DFT results

We ran r²SCAN on a (001) slab of Gd3Ir (space group Pnma) (top layer Ir, then Gd) and found that its outer atoms move out from slab middle (Ir) is -1.07 Å. When the (110) surface of NbH (space group Cccm) (ending in half a plane of NbH2 over Nb) is calculated with r²SCAN, the outer atoms move out from slab middle (Nb) is -0.32 Å and the outer atoms move out from slab middle (H) is 0.16 Å. We ran r2SCAN+rVV10 on a (001) slab of S2Sb (space group C2/m) (top layer Sb, then S) and found that its outer atoms move out from slab middle (Sb) is -0.03 Å. We ran r2SCAN+U on a (001) slab of nickel aluminum oxide (space group P4_122) (top layer half a plane of Al, then NiAlO4) and found that its outer atoms move out from slab middle (Al) is -0.94 Å. When a (10-14) slab of LaNiP (space group P6_3/mmc) (top layer NiP, then 2 La) is calculated with r²SCAN, the outer atoms move out from slab middle (P) is -0.24 Å and the outer atoms move out from slab middle (Ni) is -0.39 Å. We ran r²SCAN on a (110) slab of GaO6Y3 (space group Cmc2_1) (top layer O, then Y) and found that its outer atoms move out from slab middle (O) is -0.20 Å. We ran r²SCAN on a (120) slab of wurtzite-stannite Cu2GeHgS4 (space group Pmn2_1) (top layer Ge, then CuS) and found that its outer atoms move out from slab middle (Ge) is -0.80 Å. We ran r²SCAN on a (3-2-12) slab of Bi3CaO6 (space group R-3) (top layer half a plane of O, then 2 O (out of 3 O), O (out of 3 O), half a plane of O and O) and found that its outer atoms move out from slab middle (O) is -0.81 Å.